Computed values

With r2SCAN, we obtain for rock-salt gallium nitride a total magnetic moment of 0.00 μB per formula unit.

With PBE+U, we obtain for Sr4Fe2NiPtO12 (space group I4/mmm) (remark: another spin order may be lower) a total magnetic moment of 10.54 μB per formula unit.

With r2SCAN+U, we obtain for CaNiPt₃O₈ (space group R3̄m, #166) a total magnetic moment of 0.00 μB per formula unit.

With r2SCAN+rVV10, we obtain for NbTeF2 (space group P4/mmm) a total magnetic moment of 0.00 μB per formula unit.

Calculations on WC-type vanadium nitride with r2SCAN yield a total magnetic moment of 0.00 μB per formula unit.

Calculations on TiRuS₃ (space group C2/m, #12) with r2SCAN+rVV10 yield a total magnetic moment of 0.00 μB per formula unit.

Calculations on ThFe2P2 (space group I4/mmm) with PBE yield a total magnetic moment of 0.00 μB per formula unit.

With r2SCAN+rVV10, we obtain for Sr₂MgO₂Te (space group P4/mmm, #123) a total magnetic moment of 0.00 μB per formula unit.

With PBE, we obtain for TiWNi₄ (space group F4̄3m, #216) (remark: another spin order may be lower) a total magnetic moment of 1.83 μB per formula unit.

With r2SCAN, we obtain for FeSe (iron selenide) (space group Fm3̄m, #225) (remark: not the ground state) a total magnetic moment of 3.83 μB per formula unit.

Calculations on BaGaGe (space group P3m1) with r2SCAN yield a total magnetic moment of 0.00 μB per formula unit.

Calculations on In₃NbTe₄ (space group I4̄3m, #217) with r2SCAN yield a total magnetic moment of 0.00 μB per formula unit.

Calculations on CsY2CuTe2Se2 (space group P3m1) with r2SCAN+rVV10 yield a total magnetic moment of 0.00 μB per formula unit.

Calculations on TlCu₂VTe₄ (space group Cc, #9) with r2SCAN+rVV10 yield a total magnetic moment of 0.00 μB per formula unit.

With r2SCAN+rVV10, we obtain for SmSI-type hafnium nitride chloride a total magnetic moment of 0.00 μB per formula unit.

With r2SCAN, we obtain for Tl₂SnI₆ (space group Fm3̄m, #225) a total magnetic moment of 0.00 μB per formula unit.

With r2SCAN+U+rVV10, we obtain for Rb₂NiAuBr₆ (space group I4/mmm, #139) a total magnetic moment of 0.00 μB per formula unit.

With r2SCAN, we obtain for perovskite NaVF₃ a total magnetic moment of 0.00 μB per formula unit.

With r2SCAN, we obtain for Ta₂O₃(TeO₃)₂ (space group P2₁/c, #14) a total magnetic moment of 0.00 μB per formula unit.

Calculations on RbMnSe₂ (space group I4̄m2, #119) with r2SCAN yield a total magnetic moment of 4.0 μB per formula unit.

Calculations on ZrV₂O₆ (space group C2/c, #15) with r2SCAN+U (remark: the magnetic order is undecided) yield a total magnetic moment of 2.00 μB per formula unit.

Calculations on Hg₃O(AsO₄) (space group P2₁/c, #14) with r2SCAN yield a total magnetic moment of 0.00 μB per formula unit.

Calculations on scheelite-type barium molybdate (space group I4₁/a, #88) with PBE yield a total magnetic moment of 0.00 μB per formula unit.

Calculations on RbLi₂As (space group Pmmn, #59) with r2SCAN yield a total magnetic moment of 0.00 μB per formula unit.

With r2SCAN, we obtain for Hf5Ti2N8 (space group Cmmm) a total magnetic moment of 0.00 μB per formula unit.

Calculations on Cr₂ZrCN₂ (space group I4mm, #107) with r2SCAN+rVV10 (remark: another spin order may be lower) yield a total magnetic moment of 5.31 μB per formula unit.

With r2SCAN, we obtain for SrMg₃H₈ (space group Pm3̄m, #221) a total magnetic moment of 0.00 μB per formula unit.

With r2SCAN, we obtain for La₃Al₄ (space group Immm, #71) a total magnetic moment of 0.00 μB per formula unit.

Calculations on RbLaMnO₃ (space group C2/m, #12) with r2SCAN yield a total magnetic moment of 0.00 μB per formula unit.

With r2SCAN+U+rVV10, we obtain for Tl₅CoCl₈ (space group I4̄m2, #119) a total magnetic moment of 0.00 μB per formula unit.

With r2SCAN+rVV10, we obtain for Na₂HgCl₄ (sodium tetrachloromercurate) (space group Cmmm, #65) a total magnetic moment of 0.00 μB per formula unit.

Calculations on IrAl₄Si (space group I4/mcm, #140) with r2SCAN yield a total magnetic moment of 0.00 μB per formula unit.